First-principles data

Compound & Symmetry & Method & Remark & Magnetic moment [μB per formula unit] \\
\hline
Cr3Co5 & Cmmm & PBEsol+SOC & - & 0.01 \\
SrFe2TiO6 & R3 & DFT (PBEsol) & - & 0.00 \\
Sr4ZrMn3O12 (strontium zirconium manganese oxide) & Cmmm & r2SCAN meta-GGA & another spin order may be lower & 3.08 \\
TiTcO4 & P2/c & r2SCAN+U & - & 0.00 \\
Mn-Cr-Ir compound MnCr4Ir4 & Imm2 & r2SCAN meta-GGA & not the ground state; doubtful & 7.24 \\
3R-AgScO2 & - & HSE06 hybrid DFT & - & 0.00 \\
Ru-Ga compound RuGa3 & P42/mnm & r2SCANh & - & 0.00 \\
Mn-Ga-Al compound Mn3Ga2Al & Cmmm & WC & other calculations of this phase find no net moment & 7.41 \\
Nb14C6NTe7Se7 & P321 & r2SCAN+rVV10 & - & 0.00 \\
Zr-Mo-Al compound ZrMoAl & Cmcm & r2SCAN meta-GGA & - & 0.00 \\
V-Ru-Ga compound VRu3Ga2 & P4/mmm & r2SCAN meta-GGA & - & 0.00 \\
K2CuCl2F2 & Cmce & r2SCAN+U & - & 1.00 \\